Calculated properties

[RPBE] CuGe₄Lu₃NiY₃ (P2/c, No. 13), (010) face (remark: on (010), next to Cu, Ge, Lu and Y): final-state energy EFS for N₂ dissociation (adjacent fragments, RPBE) = -1.52 eV